First-principles data

crystal & symmetry & case & method & remark & result & experimental value \\
\hline
Mo2FeB2 & P4/mbm, #127 & (100) facet, top layer a half-occupied layer of Fe, then B & r²SCAN & - & moment within spheres of topmost atoms (Fe) 3.04 μB & - \\
TeS & P1, #1 & mobile holes (h⁺) & HSE06 + SOC & - & Seebeck coefficient at 300 K (doping 1e+18 per cm³) 469 μV/K; Seebeck coefficient at 300 K (doping 1e+19 per cm³) 280 μV/K; Seebeck coefficient at 300 K (doping 1e+20 per cm³) 142 μV/K; Seebeck coefficient at 300 K (doping 1e+21 per cm³) 50 μV/K & - \\
ordered MgSnSe1.5Te0.5 & Cm, #8 & - & HSE06 & - & formation energy -0.77 eV per atom & - \\
ScSbSe3 & P21/m & - & r²SCAN+rVV10 & - & bulk over shear modulus 1.93; longitudinal sound speed 3.32 km/s; transverse sound speed 1.84 km/s; mean sound speed 2.05 km/s; Debye temperature 205 K; minimum lattice thermal conductivity 0.44 W/(m K) & - \\
NiAu2 & C2/m, #12 & (001) facet, 13.4 Å thick layer & LDA & - & net magnetic moment 0.09 μB per atom & - \\
Cs2SnVCl6 & Fm-3m, #225 & - & r²SCAN+U+rVV10 & - & volume 29.2 Å³ per atom & - \\
SO2 & P212121 & at 4 GPa & r²SCAN+D3(BJ) & - & lowest optical phonon at the zone centre (negative if imaginary) 86.15 cm⁻¹ & - \\
Y2PdCuAl4 & Amm2, #38 & (102) facet, top layer Y, then Al and PdAl & r²SCAN & - & work function 3.55 eV & - \\
Mg6NiMnO8 & P4/mmm, #123 & - & r²SCAN+U & - & rms displacement at 298 K (O, c) 0.065 Å; rms displacement at 298 K (O, perpendicular to c) 0.066 Å & - \\
Rb2AgVBr6 & C2/m & - & r²SCAN+U+rVV10 shifted to the HSE06 gap & - & refractive index at long wavelengths 1.91; electronic permittivity 3.64; refractive index at 589 nm 2.13; birefringence at long wavelengths 0.095; birefringence at 589 nm 0.368; onset of direct absorption at 1 per μm 2.10 eV & - \\
Mg2Ga & P4/nmm & - & r²SCAN & - & density of states within about 0.2 eV of the Fermi level 0.319 states/eV per atom; Drude plasma energy (mean over directions) 6.360 eV; Drude plasma energy (in the basal plane) 7.182 eV; Drude plasma energy (along c) 4.266 eV; resistivity times mean free path, ρλ (mean over directions) 12.42 10⁻¹⁶ Ω m²; resistivity times mean free path, ρλ (in the basal plane) 10.13 10⁻¹⁶ Ω m² & - \\
Li3Ca2TaO6 & C2/m & - & r²SCAN & - & mean Bader charge (Li) 0.90 e; mean Bader charge (Ca) 1.54 e; mean Bader charge (Ta) 2.93 e; mean Bader charge (O) -1.45 e & - \\
MnSi2B2O8 & P-3c1, #165 & - & r²SCAN+U & - & volume 10.1 Å³ per atom & - \\
K3LiZn2F9 & P-3m1, #164 & - & r²SCAN & - & field gradient Vzz (Li) -0.03 ×10²¹ V/m²; field gradient Vzz (Zn) 0.64 ×10²¹ V/m²; field gradient's asymmetry (Zn) 0.00; quadrupole coupling size (Zn) 1.90 MHz; highest NQR line (Zn) 0.570 MHz & - \\
Cs2KNa2ReO6 & C2/m, #12 & - & r²SCAN & - & electron density of states mass 1.8 m_e; effective density of conduction states at 300 K 5.9e+19 per cm³; distance to the next conduction band 0.24 eV; hole mass 6.5 m_e; hole density of states mass 8.2 m_e; effective density of valence states at 300 K 5.9e+20 per cm³ & - \\
Sc2CoPd & Fm-3m, #225 & - & r²SCAN & - & states at the Fermi level per eV per atom of its element (Sc 3d) 0.43; states at the Fermi level per eV per atom of its element (Co 3d) 0.21; states at the Fermi level per eV per atom of its element (Pd 4d) 0.14 & - \\
Bi2Te3-type In2Te3 & R-3m, #166 & Sn at the In position (Sn_In), 1 out of 14 & PET-OMAD-S (machine-learned potential) & doubtful: it includes the strain energy of another functional's geometry & substitution energy 0.07 eV & - \\
ZnIn2S4 & R3m, #160 & - & r²SCAN and r²SCAN+rVV10 & - & highest polar longitudinal frequency 385 cm-1 & - \\
Ca2MgIr3Ga4 & P-4m2, #115 & - & r²SCAN & - & colour CIELAB (L*) 82; colour CIELAB (a*) 0.00; colour CIELAB (b*) 3; colour CIELAB (C*) 3 & - \\
BeVF4 & Cmcm, #63 & - & r²SCAN+rVV10 & - & calculated band gap 2.84 eV & - \\
Sr2Pd3In & R-3m, #166 & - & r²SCAN+rVV10 & - & bulk modulus 80 GPa & - \\
GdTa3O9 & C2/c, #15 & (101) facet & r²SCAN+rVV10 & a learned potential puts a cut that couldn't be used 0.17 J/m² lower & surface semilocal electron affinity 3.08 eV; surface semilocal ionisation energy 7.73 eV & - \\
KPuO(PO4) & C2/c, #15 & - & r²SCAN shifted to the HSE06 gap & - & calculated onset above band gap 0.39 eV; onset of direct absorption at 10 per μm 3.22 eV; direct absorption at 589 nm 0.00 per μm; efficiency of an ideal solar cell 0.5 μm thick by direct absorption 3.5 % & - \\
InSe & Pnnm & - & r²SCAN+D4 & - & calculated band gap 1.06 eV & InSe (phase not stated): band gap = 1.2 eV (approximate) \\